Crystal	Space group	Method	Remark	Result
Li4Se3S	P3m1, trigonal	LDA	-	unit cell volume 138.9 Å³; number of atoms in the cell 8
Zr3InC	Pm-3m, cubic	LDA	-	unit cell volume 90.12 Å³; number of atoms in the cell 5; volume per atom 18.02 Å³
CoNi3Cu6	C2	PBEsol	-	unit cell volume (20 atoms) 218.1 Å³; volume per atom 10.91 Å³
WSbO4	Pnc2	PET-OMAD-S (machine-learned potential)	doubtful: it relaxed to a cell whose proportions differ from the given one's by over 8%	unit cell volume 156.6 Å³; number of formula units Z 2
RbTl2CdCl5	Immm, orthorhombic	r²SCAN+rVV10	-	unit cell volume 556.7 Å³; number of atoms in the cell 18
HfWN2	P-6m2, hexagonal	PBE	-	unit cell volume (Z = 1) 44.44 Å³
Sr2Br3I	P-6m2, hexagonal	PET-OMAD-S (machine-learned potential)	-	unit cell volume (6 atoms) 285.9 Å³
indium oxychloride	Pmmn, orthorhombic	r2SCAN	-	unit cell volume 121.9 Å³; number of formula units Z 2
La3CuGeSe7	P6_3, hexagonal	LDA	-	unit cell volume 579.1 Å³; number of atoms in the cell 24
AgCo2O4	Pmmn, orthorhombic	r²SCAN+U	-	unit cell volume 312.5 Å³; number of atoms in the cell 28
V5S4	I4/m, tetragonal	PBEsol	-	unit cell volume (Z = 2) 246.6 Å³; volume per atom 13.70 Å³
Ir2PdIn2Ga	I4mm, tetragonal	MS0	-	unit cell volume 378.4 Å³; number of atoms in the cell 24
GeIrTe	Pbca	r2SCAN	-	unit cell volume 479.3 Å³; number of formula units Z 8
dhcp palladium	-	SevenNet-l3i5 (machine-learned potential)	-	unit cell volume (4 atoms) 61.99 Å³
Pt2AgAu9	P4/mmm, tetragonal	r2SCAN	-	unit cell volume (Z = 1) 205.1 Å³
ZnHg4Te5	R3m, rhombohedral	PBEsol	-	unit cell volume (hexagonal axes) 994.9 Å³; number of formula units Z 3